Calculated properties

| compound | space group | theory | remark | result |
|---|---|---|---|---|
| Cs$_{3}$NpSb$_{2}$Te$_{6}$ | C2/m | r2SCAN+rVV10 | - | calculated min. direct gap 1.40 eV; calculated E$_{gap}$ with SO coupling 1.05 eV |
| SrEuGe2N4 | I-4 | hybrid DFT (HSE06) | - | calculated min. direct gap 2.58 eV |
| NiMnS$_{2}$ | Pnnm | r2SCAN+rVV10 | - | calculated min. direct gap 0.77 eV |
| K$_{2}$SnBr$_{6}$ (potassium hexabromostannate(IV)) | P4/mnc | r2SCAN+rVV10 | - | calculated min. direct gap 1.96 eV; calculated E$_{gap}$ with SO coupling 1.86 eV |
| Li$_{4}$CoSnO$_{6}$ | C2 | hybrid DFT (HSE06) | - | calculated min. direct gap 3.30 eV; calculated E$_{gap}$ with SO coupling 3.14 eV |
| Na3Y3PtO8 | R-3m | hybrid DFT (HSE06) | - | calculated min. direct gap 3.56 eV; calculated E$_{gap}$ with SO coupling 3.44 eV; calculated minimum vertical band gap in the presence of SOC 3.44 eV |
| KAgGaF$_{6}$ | C2 | DFT (r2SCAN) | - | calculated min. direct gap 0.97 eV |
| C$_{16}$H$_{16}$BrNO$_{2}$ | P$\bar{1}$ | hybrid DFT (HSE06) | - | calculated min. direct gap 4.23 eV; calculated E$_{gap}$ with SO coupling 4.16 eV |
| PbB2S4 | Cccm | hybrid DFT (HSE06) | - | calculated min. direct gap 2.94 eV; calculated E$_{gap}$ with SO coupling 2.37 eV; calculated minimum vertical band gap in the presence of SOC 2.52 eV |
| Sr$_{3}$AlAs$_{3}$ | Cmce | hybrid DFT (HSE06) | - | calculated min. direct gap 1.58 eV; calculated E$_{gap}$ with SO coupling 1.53 eV |
| RbMnZrF7 | Cmcm | r2SCAN+U | - | calculated min. direct gap 4.80 eV |
| AgCrSnSe$_{2}$S$_{2}$ | Imm2 | hybrid DFT (HSE06) | - | calculated min. direct gap 0.83 eV; calculated E$_{gap}$ with SO coupling 0.80 eV |
| C$_{26}$H$_{16}$N$_{8}$O$_{4}$ | P$\bar{1}$ | r2SCAN+rVV10 | - | calculated min. direct gap 1.72 eV |
| CsCaErCl$_{6}$ | P312 | hybrid DFT (HSE06) | 4f levels left out | calculated min. direct gap 7.16 eV |
| CsCmS$_{2}$ | R$\bar{3}$m | hybrid DFT (HSE06) | - | calculated min. direct gap 2.98 eV; calculated E$_{gap}$ with SO coupling 2.76 eV |
| Sr2LaPaAs4 | P2/m | hybrid DFT (HSE06) | - | calculated min. direct gap 0.76 eV; calculated E$_{gap}$ with SO coupling 0.64 eV; calculated minimum vertical band gap in the presence of SOC 0.67 eV |
| Rb$_{3}$InSb$_{2}$ | Ibam | hybrid DFT (HSE06) | - | calculated min. direct gap 1.25 eV; calculated E$_{gap}$ with SO coupling 1.11 eV; calculated minimum vertical band gap in the presence of SOC 1.11 eV |
| Na$_{3}$InF$_{6}$ (sodium hexafluoroindate) | R$\bar{3}$ | hybrid DFT (HSE06) | - | calculated min. direct gap 7.64 eV; calculated E$_{gap}$ with SO coupling 7.58 eV |
| CsKHgCl$_{4}$ | P2$_{1}$/m | r2SCAN+rVV10 | - | calculated min. direct gap 3.27 eV; calculated E$_{gap}$ with SO coupling 3.26 eV |
| TaVO5 | Cmcm | hybrid DFT (HSE06) | - | calculated min. direct gap 3.74 eV; calculated E$_{gap}$ with SO coupling 3.66 eV |
| Sc$_{3}$MoN$_{4}$ | Pm$\bar{3}$m | DFT (r2SCAN) | - | calculated min. direct gap 0.12 eV |
| K$_{3}$GaSe$_{3}$ | C2/m | hybrid DFT (HSE06) | - | calculated min. direct gap 3.31 eV; calculated E$_{gap}$ with SO coupling 3.14 eV |
| K$_{6}$InTe$_{4}$Cl | P6$_{3}$mc | r2SCAN+rVV10 | - | calculated min. direct gap 2.53 eV; calculated E$_{gap}$ with SO coupling 2.36 eV |
| Ca$_{6}$MnN$_{5}$ | P6$_{3}$/mcm | hybrid DFT (HSE06) | - | calculated min. direct gap 2.38 eV |